DFT results

crystal; space group; functional; mass of Th per volume by the RPA [g/cm³]
Th2BeSi3; Fmmm; derived from the RPA on the volume (on r2SCAN's orbitals); 6.64